DFT results

Compound & System & Method & Remark & 0 → +1 charge transition level above the valence band top, atoms fixed in the relaxed structure of charge state 0 [eV] & EC − Et, vertical transition 0 → +1 [eV] \\
\hline
amorphous TaO (atomic ratio Ta:O = 28.6:71.4) & chlorine interstitial, avg. over sites & DFT-HSE06 & this method missed its lab check; a learned potential made the glass; often inside a band & -0.08 & 4.96 \\